rhombohedral AgScS2 (R-3m)
functional: hybrid DFT (HSE06)
net magnetization: 0.0 μB per atom